Calculated properties

DFT (r2SCAN) run on SrAgScSe₂S (No. 63) finished: isochoric heat capacity (50 K) = 59.4 J/(mol K), isochoric heat capacity (100 K) = 106.8 J/(mol K), isochoric heat capacity (200 K) = 135.6 J/(mol K), isochoric heat capacity (298 K) = 142.8 J/(mol K), isochoric heat capacity (600 K) = 148.2 J/(mol K), isochoric heat capacity (1000 K) = 148.8 J/(mol K)
DFT (r2SCAN) run on RbKTl₂O₂ (No. 8) finished: isochoric heat capacity (50 K) = 64.2 J/(mol K), isochoric heat capacity (100 K) = 102.0 J/(mol K), isochoric heat capacity (200 K) = 131.4 J/(mol K), isochoric heat capacity (298 K) = 140.4 J/(mol K), isochoric heat capacity (600 K) = 147.0 J/(mol K), isochoric heat capacity (1000 K) = 148.8 J/(mol K)